DFT results

Pd2AuCu3 (P4/mmm) was studied in HSE06, where its average volume per atom equals 13.9 Å3/atom. Within PBEsol, PdFe (C2/m) is found to have an average volume per atom of 13.2 Å3/atom. ordered AuBr0.75Cl0.25 (Cmm2) was studied in r2SCAN+rVV10, where its average volume per atom equals 26.5 Å3/atom. Within r²SCAN, Sr2Rh4Ga3Sn (P-4m2) is found to have an average volume per atom of 19.8 Å3/atom.